{"compound": "BaCu(TeO₃)₂", "space_group": "No. 15", "method": "r²SCAN", "heat capacity at 50 K and constant volume [J/(mol K)]": 61, "heat capacity at 100 K and constant volume [J/(mol K)]": 113, "heat capacity at 200 K and constant volume [J/(mol K)]": 169, "heat capacity at 298 K and constant volume [J/(mol K)]": 199, "heat capacity at 600 K and constant volume [J/(mol K)]": 233, "heat capacity at 1000 K and constant volume [J/(mol K)]": 243}